Simulation summary

2H-copper gallium oxide (CuGaO2) by PET-OMAD-S (machine-learned potential) => entropy at 298.15 K 87.60 J/(mol K) [expt.: CuGaO2 (R-3m): standard entropy = 83.3 J/(mol K) (298 K)]